Y2Ag2TeSe3 (space group Cm, #8) / r²SCAN+rVV10 / unit cell volume: 406.2 Å³ / number of atoms in the cell: 16
α-NiS (space group P63/mmc, #194) / DFT-r2SCAN / unit cell volume: 56.16 Å³ / number of atoms in the cell: 4 / volume per atom: 14.04 Å³
CaIr4ZnB4 (space group F222) / DFT-r2SCAN / unit cell volume (40 atoms): 564.8 Å³ / volume per atom: 14.12 Å³
Ga5NAs4 (space group R3m, #160) / PET-OMAD-S (machine-learned potential) / conventional cell volume (hexagonal axes, 30 atoms): 609.3 Å³
Cu2KSe2 (space group I4/mmm, #139) / DFT-PBEsol / volume of the unit cell (Z = 2): 207.5 Å³
Ag2Cu3Cl4Br (space group R3m) / MACE-MPA-0 (machine-learned potential) / cell volume V (hexagonal axes, 30 atoms): 700.0 Å³
HfZrMoO6 (space group Cm, #8) / DFT-PBEsol / unit cell volume (18 atoms): 198.2 Å³
HfZrAl6 (space group Cmcm, #63) / DFT-PBE (remark: doubtful: it relaxed to a cell whose proportions differ from the given one's by over 8%) / unit cell volume: 554.9 Å³ / number of atoms in the cell: 32 / volume per atom: 17.34 Å³
KPF6 (space group R-3, #148) / SevenNet-0 (machine-learned potential) / unit-cell volume (hexagonal axes, 24 atoms): 341.3 Å³ / volume per atom: 14.22 Å³
InGa3N4 (space group P-4m2, #115) / DFT-PBEsol / unit cell volume: 98.47 Å³ / number of formula units Z: 1
Cu2CdSnTeS3 (space group Cm, #8) / PET-OMat-S (machine-learned potential) / unit cell volume: 380.9 Å³ / number of atoms in the cell: 16 / volume per atom: 23.81 Å³
MnNi (space group P4/mmm) / DFT-HSE06 / cell volume: 25.92 Å³ / number of formula units Z: 1
Ag2CaGeCl6 (space group R3, #146) / MACE-MPA-0 (machine-learned potential) / unit cell volume (hexagonal axes, Z = 3): 782.8 Å³ / volume per atom: 26.09 Å³
PdBr2 (space group C2/c, #15) / r²SCAN+rVV10 / unit cell volume (Z = 4): 321.6 Å³ / volume per atom: 26.80 Å³
Li2La2Ti3O10 (space group I4/mmm, #139) / DFT-r2SCAN / volume of the unit cell (Z = 2): 391.0 Å³
AsPSe3 (space group P3, #143) / r²SCAN+rVV10 / unit cell volume: 478.2 Å³ / number of atoms in the cell: 20
SnO2 (space group P3221) / DFT-PBE / cell volume V: 165.1 Å³ / number of formula units Z: 3
ZrRuFeGe (space group F-43m) / DFT-HSE06 / volume of the unit cell: 228.2 Å³ / number of formula units Z: 4
OsRuAl4 (space group C2/m, #12) / PET-OMAD-S (machine-learned potential) / unit cell volume (12 atoms): 164.7 Å³
perovskite-type LuRh3B / DFT-r2SCAN / conventional cell volume (Z = 1): 71.48 Å³
Co4AuSn5 (space group P4/mmm, #123) / DFT-r2SCAN / unit cell volume: 168.5 Å³ / number of atoms in the cell: 10
Be6BPO4N4 (space group Pnma, #62) / r²SCAN+rVV10 / unit cell volume (64 atoms): 452.5 Å³
LaRuGe (space group I4/mmm, #139) / DFT-r2SCAN / volume of the unit cell: 269.0 Å³ / number of atoms in the cell: 12 / volume per atom: 22.42 Å³
γ-FeO(OH) (space group Cmc21) / r²SCAN+U / cell volume (Z = 4): 149.6 Å³